Formula  Symmetry  Method  Net moment [μB per atom]
TiTaFeRu  F-43m  r²SCAN  0.0